1L-GeSe supported on Nb (110) | r2SCAN+rVV10 with HSE06 band edges (remark: the sheet didn't stay whole; this method failed a lab check: a barrier's change between two contacts, against spectra) | n-SBH: 0.925 eV | p-SBH: 0.945 eV
Zr(0001) on Sr-ended SrZrO3(010) (orthorhombic perovskite structure) | r2SCAN+rVV10 with HSE06 band edges | n-SBH: 0.712 eV
Pm-3m PaIr3(110) on P-4m2 InGaAs2(100) [zincblende (110)] | r2SCAN+rVV10 with HSE06 band edges (remark: this method failed a lab check: a barrier's change between two metals on one substrate) | n-SBH: -0.21 eV | p-SBH: 0.77 eV
TaPt2 deposited on InP (110) | r2SCAN with HSE06 band edges (remark: this method failed its lab check) | n-SBH: 0.16 eV | p-SBH: 1.18 eV
Zr5Si3 deposited on Si (111), with N segregated at the interface | r2SCAN with HSE06 band edges (remark: this method failed its lab check) | n-SBH: 0.52 eV | p-SBH: 0.60 eV
cubic CuAu3 (110)/cubic ZnGa2O4 (110) interface, fit 2 | r2SCAN+rVV10 with HSE06 band edges (remark: this method failed a lab check: a barrier's change between two metals on one substrate) | n-SBH: 1.13 eV | p-SBH: 3.29 eV
hexagonal Nb3Se4 (10-10)/tetragonal InGaAs2 (100) [zincblende (110)] interface | r2SCAN+rVV10 with HSE06 band edges (remark: this method failed a lab check: a barrier's change between two metals on one substrate) | n-SBH: 0.199 eV | p-SBH: 0.360 eV
LaSn3 on ZnO(0001) | r2SCAN with HSE06 band edges (remark: this method failed its lab check) | n-SBH: -0.94 eV | p-SBH: 3.43 eV